orthorhombic BaPbSn₂O₆ (Amm2) by PET-OMAD-S+D3(BJ) (machine-learned potential) → volume of the conventional unit cell 272.5 Å³, number of formula units Z 2
hexagonal AgCl (P6₃mc) by revPBE → unit-cell volume (4 atoms) 118.0 Å³
zinc-blende GaP (F-43m) by DFT (LDA) → unit cell volume 160.6 Å³, number of formula units Z 4
trigonal In₂MnGeTe₅ (P3m1) by rev-vdW-DF2 → volume of the unit cell (Z = 1) 257.4 Å³
orthorhombic Ti₅Ta (Amm2) by EAM (force field) → unit cell volume 213.6 Å³, number of atoms in the cell 12, volume per atom 17.80 Å³
orthorhombic AlCoIrNi (Pmmm) by DFT-PBEsol → unit cell volume 47.96 Å³, number of formula units Z 1, volume per atom 11.99 Å³
GdGaO3 (Pnma) by DFT-r2SCAN → volume of the conventional unit cell (Z = 4) 224.4 Å³, volume per atom 11.22 Å³
orthorhombic HgMg₂Se₃ (Imm2) by RPBE → unit-cell volume 355.0 Å³, number of formula units Z 2, volume per atom 29.58 Å³
tetragonal Ba₂CuWO₆ (I4/mmm) by r2SCAN+U → unit cell volume 269.8 Å³, number of formula units Z 2
orthorhombic W₂CrReB₄ (Pmm2) by DFT-r2SCAN → conventional cell volume 79.12 Å³, number of atoms in the cell 8, volume per atom 9.890 Å³
tetragonal HfPd₄Zn₂Sn (P4/mmm) by DFT-r2SCAN → unit-cell volume 128.0 Å³, number of formula units Z 1, volume per atom 16.00 Å³
tetragonal NiRh₂Ga₃ (P4/mmm) by DFT (LDA) → volume of the conventional unit cell 76.03 Å³, number of formula units Z 1, volume per atom 12.67 Å³
tetragonal PbTiO3 (P4mm) by DFT-PBEsol → cell volume (5 atoms) 62.95 Å³
rhombohedral K₂TaBiSe₆ (R3) by DFT-r2SCAN (remark: doubtful: the cells may differ in a second way, such as a distortion that only some of them made, so their differences needn't come from the stated change) → volume of the unit cell (hexagonal axes, 30 atoms) 895.5 Å³, volume per atom 29.85 Å³
tetragonal Ca₅Sb₂OTe (P4/mmm) by DFT-HSE06 → unit cell volume (9 atoms) 246.4 Å³, volume per atom 27.38 Å³
orthorhombic Sc₂TaN₃O (Immm) by HISS → volume of the unit cell 173.8 Å³, number of atoms in the cell 14
orthorhombic ordered AuIn₀.₅Ga₀.₅O₂ (Pnnm) by DFT-r2SCAN → cell volume 213.1 Å³, number of atoms in the cell 16
triclinic Ba₁₂Sr₅PtU₆O₃₆ (P-1) by DFT-HSE06 → conventional cell volume 1022 Å³, number of atoms in the cell 60
monoclinic CsK₂Ag₂H₅ (C2/m) by DFT-HSE06 → unit cell volume 396.6 Å³, number of atoms in the cell 20, volume per atom 19.83 Å³
Pb6Hg2S3Se5 (Pm) by DFT-r2SCAN → unit cell volume (16 atoms) 455.7 Å³, volume per atom 28.48 Å³
trigonal GaCuS₂ (P3m1) by DFT-PBEsol → cell volume 66.64 Å³, number of formula units Z 1, volume per atom 16.66 Å³
monoclinic C₂NS₂Cl₃ (P2₁/m) by r2SCAN+D4 → cell volume (Z = 2) 342.9 Å³
orthorhombic RhCu₅ (Amm2) by DFT-r2SCAN → cell volume V (12 atoms) 144.1 Å³
rhombohedral Sr₂LaSc₃Sn₂O₁₂ (R3) by DFT-HSE06 → volume of the conventional unit cell (hexagonal axes, Z = 3) 785.3 Å³